Calculated properties

Within HSE06 hybrid DFT, the (100) surface of Sc4AsTe3 in I4/mmm (11.4 Å film) is found to have a work function φ of 3.23 eV. the (11-20) AlZnAu2Mg surface in P3m1, no. 156 (8.9 Å thick film) was studied in DFT-LDA, where its work function φ equals 4.28 eV. the (0001) Nb3Bi2S6 surface in P63/mcm, no. 193 (top layer 3 S, then 3 Nb) was studied in r2SCAN meta-GGA, where its work function φ equals 6.05 eV. Within r2SCAN meta-GGA, the (11-22) Pt3Sm3Ca2 surface in P63/mcm, no. 193 is found to have a work function φ of 2.86 eV. Within r2SCAN meta-GGA, the (010) ScSbTe surface in Pnma, no. 62 (6.1 Å thick film) is found to have a work function φ of 4.69 eV. the (111) Co6Pa2B surface in Fm-3m, no. 225 was studied in r2SCAN meta-GGA, where its work function φ equals 4.12 eV. the (01-11) Ta6Mg3O11 surface in P-3m1, no. 164 (top layer Mg, then Ta) was studied in r2SCAN meta-GGA, where its work function φ equals 1.60 eV. Within r2SCAN meta-GGA, the (110) TiZr3O surface in Pm-3m, no. 221 (top layer half a layer of Zr, then ZrTiO) is found to have a work function φ of 3.07 eV. Within r2SCAN meta-GGA, the (11-20) FeMnSi surface in P-62m, no. 189 (top layer Fe, then 2 Mn) is found to have a work function φ of 4.08 eV. Within r2SCAN meta-GGA, the (001) Ni5Ge surface in Cmme, no. 67 is found to have a work function φ of 4.43 eV. the (010) PbSr surface in Cmcm, no. 63 (top layer Sr, then Pb) was studied in r2SCAN meta-GGA, where its work function φ equals 2.18 eV. the (10-12) Sn2Ag2YLa surface in P3m1, no. 156 (top layer Sn, then LaYAg) was studied in r2SCAN meta-GGA, where its work function φ equals 3.94 eV. Measurements on ZnSe (F-43m) find a work function of 4.84 eV. Within r2SCAN meta-GGA, the (100) NaCl-type zinc(II) selenide surface (top layer ZnSe, then ZnSe) is found to have a work function φ of 5.32 eV. the (120) Nb5Sb4 surface in I4/m, no. 87 was studied in r2SCAN meta-GGA, where its work function φ equals 4.64 eV. Within r2SCAN meta-GGA, a slab model of the (11-20) surface of aluminum diboride (AlB2) (thickness ≈ 8 Å) is found to have a work function φ of 4.95 eV. Within DFT (PBEsol), the (11-20) Zn2IrSr surface in R-3m, no. 166 (8.6 Å thick film) is found to have a work function φ of 3.82 eV. Within r2SCAN meta-GGA, the (001) NiNbGe surface in Pnma, no. 62 (top layer Ni, then Ge) is found to have a work function φ of 4.57 eV. Within r2SCAN meta-GGA, the (110) surface of HfTi3N4 in Cmmm (ending in half a plane of HfTi over 2 N) is found to have a work function φ of 4.01 eV. the (001) Cu4Y3Ge4 surface in Immm, no. 71 (top layer YGe2, then Y) was studied in r2SCAN meta-GGA, where its work function φ equals 4.32 eV. The (10-11) surface of Nb4VS8 in P63/mmc (ending in half a plane of S over V, 2 S, 2 S and 4 Nb) was studied in r2SCAN meta-GGA, where its work function φ equals 5.31 eV. the (10-11) ZnCuSr2O2Se2 surface in P3m1, no. 156 (top layer half a layer of O, then Sr) was studied in r2SCAN meta-GGA, where its work function φ equals 2.83 eV. Within r2SCAN meta-GGA, the (10-11) Fe3VHf2 surface in R-3m, no. 166 (top layer half a layer of Fe, then Hf) is found to have a work function φ of 3.19 eV. A two-dimensional crystal of TaHfS2Se2 in Cm, no. 8 (1L nanosheet) was studied in r2SCAN+D3(BJ) (remark: doubtful), where its work function φ equals 4.95 eV. Within DFT-LDA, the (010) surface of InAlPSb in P21/m (9.9 Å film) is found to have a work function φ of 4.66 eV. the (100) Cr2AlSe4 surface in Fd-3m, no. 227 (top layer Cr2Se4, then Al) was studied in r2SCAN meta-GGA, where its work function φ equals 4.99 eV. The (001) surface of EuAu2Si2 in I4/mmm (ending in Si over Eu) was studied in r2SCAN meta-GGA, where its work function φ equals 4.78 eV. Within r2SCAN meta-GGA, the (110) Tl3Pr5 surface in I4/mcm, no. 140 (top layer 2 Pr, then Tl) is found to have a work function φ of 2.93 eV. Within r2SCAN meta-GGA, the (101) RhSmSi3 surface in I4mm, no. 107 (top layer Si, then Si and Rh) is found to have a work function φ of 4.84 eV. Within r2SCAN meta-GGA, the (110) Mo2WO6 surface in P42/mnm, no. 136 is found to have a work function φ of 4.98 eV. Within DFT (PBEsol), a (001) film of TiZnBi (about 14 Å thick ({001} on the underlying tetragonal axes), with As for the outermost Bi) is found to have a work function φ of 4.03 eV. the (0001) beta-molybdenum diboride surface (top layer Mo, then B) was studied in r2SCAN meta-GGA, where its work function φ equals 4.35 eV. Within r2SCAN meta-GGA, the (101) Pd2CoSe2 surface in Ibam, no. 72 (top layer Pd, then Se) is found to have a work function φ of 5.10 eV.